Within DFT-r2SCAN, MoCo3Al2 (P4/mmm) is found to have a volume of the unit cell (Z = 1) of 72.30 Å³ and a volume per atom of 12.05 Å³. Within DFT-PBE, PtSbAs (P2_13) is found to have a unit cell volume of 251.2 Å³ and a number of atoms in the cell of 12. C6H8As2O4 (P2_1/c) was studied in r²SCAN+D3(BJ), where its cell volume V equals 431.0 Å³ and its number of atoms in the cell equals 40. CoNi2Al3 (P-3m1) was studied in DFT-PBEsol, where its unit-cell volume (6 atoms) equals 69.55 Å³. Sc4HfTiIn6 (I4/mmm) was studied in N12 (remark: doubtful), where its conventional cell volume equals 502.8 Å³, its number of atoms in the cell equals 24 and its volume per atom equals 20.95 Å³. Within optB86b-vdW, PdSe (R-3m) is found to have a volume of the unit cell (hexagonal axes, Z = 6) of 232.9 Å³. BaSbTe2F (P4/nmm) was studied in vdW-DF3-opt2, where its unit cell volume (Z = 2) equals 304.1 Å³. CsSn2O3F3 (F-43m) was studied in DFT-HSE06, where its cell volume V (72 atoms) equals 1215 Å³ and its volume per atom equals 16.87 Å³. Within DFT-PBE, Sc2NiZn (P6_3cm) is found to have a volume of the conventional unit cell of 422.4 Å³, a number of formula units Z of 6 and a volume per atom of 17.60 Å³. Within DFT (LDA), Zr3AlC (Pm-3m) is found to have a volume of the conventional unit cell (5 atoms) of 87.71 Å³. Within DFT-r2SCAN, OsSeS (P2_13) is found to have a volume of the conventional unit cell of 196.1 Å³ and a number of formula units Z of 4. Ga4Al (I4/m) was studied in DFT-r2SCAN, where its cell volume equals 173.3 Å³ and its number of formula units Z equals 2.